Computed values

rVV10 run on VZr₂Se₂S₄ in C2/m, No. 12 finished: cell volume = 403.2 Å³, number of atoms in the cell = 18